{"formula": "barium zinc arsenide (BaZn2As2)", "sg": "#70", "xc": "r2SCAN+rVV10", "m_e* [m0]": 0.29}
{"formula": "YMgCu10", "sg": "Pmmm", "xc": "DFT (r2SCAN)", "real dielectric function ε_1(633 nm)": -11, "optical dielectric constant (imaginary part, 633 nm)": 11}
{"formula": "intermetallic Hf2Ni", "sg": "#140", "xc": "DFT (r2SCAN)", "ħω_p [eV]": 2.02, "root-mean-square Fermi velocity [×10⁵ m/s]": 2.22, "product of resistivity and mean free path [×10⁻¹⁶ Ω m²]": 29.4, "minimum plasma frequency [eV]": 1.87, "Drude plasma energy (maximum over directions) [eV]": 2.29, "ρλ along the most favorable axis [×10⁻¹⁶ Ω m²]": 24.0}
{"formula": "intermetallic Ti5V3", "sg": "#123", "xc": "DFT (PBEsol)", "heat of formation [eV/atom]": 0.10}
{"formula": "AlPSe4", "sg": "I222", "case": "at 600 K", "xc": "r2SCAN+rVV10", "upper cut-off frequency enclosing 50% of the integrated spectral thermal conductivity κ(ω) for 100 nm grains [1/cm]": 82, "upper cut-off frequency enclosing 90% of the integrated spectral thermal conductivity κ(ω) for 100 nm grains [1/cm]": 188}
{"formula": "SeS", "sg": "#5", "xc": "r2SCAN+SOC", "σ/τ (undoped, best-conducting axis, 900 K) [×10¹⁸ per Ω m s]": 0.00048, "second-largest eigenvalue of the σ/τ tensor at zero doping and 900 K [×10¹⁸ per Ω m s]": 0.00038, "relaxation-time-normalized conductivity at 900 K (undoped, third-highest principal value) [×10¹⁸ per Ω m s]": 0.00018}
{"formula": "calcium magnesium antimonide (CaMg2Sb2)", "sg": "#164", "xc": "PBEsol, with HSE06's band energies", "electron mobility weighted by the density-of-states effective mass to the power 3/2 [cm2/V·s]": 140, "p-type weighted mobility μ_p(m_d*/m_0)^(3/2) [cm2/V·s]": 39, "basal-plane hole mobility (tetragonal, trigonal or hexagonal crystal) [cm2/V·s]": 150, "electron mobility μ_n parallel to c (tetragonal, trigonal or hexagonal symmetry) [cm2/V·s]": 60, "ambipolar mobility μ_a [cm2/V·s]": 168}
{"formula": "potassium cadmium uranium chloride (KCdUCl6)", "sg": "#163", "xc": "r2SCAN+U", "mean Bader charge on potassium atoms [e]": 0.89, "mean Bader charge on cadmium atoms [e]": 1.24, "mean Bader charge on uranium atoms [e]": 2.15, "mean Bader charge on chlorine atoms [e]": -0.71}
{"formula": "nickel palladium fluoride (Ni2PdF8)", "sg": "#12", "xc": "r2SCAN+U", "m_h* along b [m0]": 6.0, "hole effective mass at 16° from the normal to the bc plane [m0]": 11, "m_h at 16° to [001] [m0]": 17}
{"formula": "Os(0001) on Ta-ended Ta2B(001) (CuAl2 structure)", "xc": "r2SCAN+rVV10", "interfacial cleavage energy [J m-2]": 6.02, "work of adhesion W_ad (at most 2γ_metal) [J m-2]": 6.02, "Young–Dupré contact angle [deg]": 49, "vertical distance across the interface [Å]": 2.28}
{"formula": "Al2PAs", "sg": "#26", "xc": "DFT (r2SCAN)", "min. optical phonon freq. at Γ (imag. as negative) [1/cm]": 80.06, "average κ_L at 300 K [W/m·K]": 48.57, "isotopically pure lattice thermal conductivity κ_pure at 300 K, averaged over x, y and z [W/m·K]": 48.57}
{"formula": "ErMoO4Br", "sg": "#2", "xc": "DFT (r2SCAN)", "elastic stiffness C24 [GPa]": 3.3, "elastic stiffness C25 [GPa]": -2.5, "elastic stiffness C26 [GPa]": 3.0, "elastic stiffness C34 [GPa]": 3.8, "elastic stiffness C35 [GPa]": 3.5, "elastic stiffness C36 [GPa]": 1.2}
{"formula": "SnSi8C", "sg": "Cm", "xc": "hybrid DFT (HSE06)", "theoretical E_g [eV]": 0.00}
{"formula": "barium bismuth oxide (Ba4Bi2O)", "sg": "#11", "case": "hole-type charge carriers", "xc": "r2SCAN+SOC", "remark": "The undoped crystal's own electrons and holes change the coefficient by 10 μV/K or more up to 10¹⁸ per cm³ at 600 K and up to 10¹⁹ at 900 K, and the second set's often at heavier doping and lower temperature too. Those values hang on the gap, and on giving electrons and holes the same relaxation time. r2SCAN usually makes a gap too narrow. HSE06 gives these bands a gap of 0.61 eV", "Seebeck coefficient at 300 K and a carrier concentration of 1e+18 cm⁻³ [μV K⁻¹]": 432, "Seebeck coefficient at 300 K and a carrier concentration of 1e+19 cm⁻³ [μV K⁻¹]": 243, "Seebeck coefficient at 300 K and a carrier concentration of 1e+20 cm⁻³ [μV K⁻¹]": 97}
{"formula": "indium aluminum oxide (InAlO3)", "sg": "#194", "xc": "DFT (r2SCAN)", "one-dimensional rms displacement of In atoms at 0 K [Å]": 0.032, "one-dimensional rms displacement of Al atoms at 0 K [Å]": 0.042, "one-dimensional rms displacement of O atoms at 0 K [Å]": 0.051}
{"formula": "PtPd2NiGe4", "sg": "Pm", "case": "+4.5% uniaxial strain along [001]", "xc": "HSE12s", "theoretical E_g [eV]": 0.00}